Simulation summary

At the r2SCAN meta-GGA level, the (111) surface plane of dipotassium imidodisulfate [C2/c] (remark: perhaps lowered by a distortion) shows a surface energy of 0.2 J/m2.

At the r2SCAN meta-GGA level, the (010) surface of CaCu5V2O12 [P2] shows a surface energy of 0.6 J/m2.

At the r2SCAN meta-GGA level, the (11-2) surface plane of CaY4W2O12 [C2/m] shows a surface energy of 1.0 J/m2.

According to r²SCAN+rVV10, the (100) surface plane of Ga5P3Se3 [Pmm2] has a surface energy of 0.8 J/m2.